Simulation summary

When the Ca-Y-Pt-Sn compound CaYPt4Sn2 in P-6m2 is calculated with r2SCAN, the unit cell volume (Z = 1) is 162.5 Å³. We ran PBE+D3(BJ) on Bi2Sb2SeS3Te2 in Pm and found that its conventional cell volume (10 atoms) is 276.6 Å³.